Computed values

Formula; Space group; Theory; Result
cobalt antimony sulfide (CoSbS); No. 61; r2SCAN; "band edge's slope at 300 K (conduction edge at a fixed lattice) -0.11 meV/K; band edge's zero point shift (conduction edge at a fixed lattice) -17 meV; band edge's shift at 300 K (conduction edge at a fixed lattice) -39 meV"
Sr6TiO8; Fm-3m; r2SCAN; "band edge's slope at 300 K (valence edge at a fixed lattice) 0.53 meV/K; band edge's zero point shift (valence edge at a fixed lattice) 312 meV; band edge's shift at 300 K (valence edge at a fixed lattice) 390 meV"
ordered AlSb₀.₅As₀.₅; No. 122; r2SCAN; "band edge's slope at 300 K (conduction edge at a fixed lattice) -0.17 meV/K; band edge's zero point shift (conduction edge at a fixed lattice) -32 meV; band edge's shift at 300 K (conduction edge at a fixed lattice) -66 meV"
rock-salt ZnO; Fm-3m; r2SCAN; "band edge's slope at 300 K (conduction edge at a fixed lattice) -0.23 meV/K; band edge's zero point shift (conduction edge at a fixed lattice) -114 meV; band edge's shift at 300 K (conduction edge at a fixed lattice) -147 meV"